First-principles data

According to PET-OMAD-S (machine-learned potential), B4NPAs2 (P-4m2, No. 115) has a unit-cell volume (Z = 1) of 88.18 Å³.

At the PBEsol level, Ta3VO10 (P4mm, No. 99) shows a unit-cell volume (Z = 1) of 251.0 Å³ and a volume per atom of 17.93 Å³.